First-principles data

[PET-OMat-S+D3(BJ) (machine-learned potential)] Ga4C2SSe (space group I-4): energy of formation = -0.16 eV/atom
[r2SCAN+rVV10] C18H46Cl2N2O2Si2 (space group P-1): elastic constant (C24) = 3.3 GPa, elastic constant (C25) = -0.6 GPa, elastic constant (C26) = -1.7 GPa, elastic constant (C34) = 6.5 GPa, elastic constant (C35) = -0.8 GPa, elastic constant (C36) = -1.6 GPa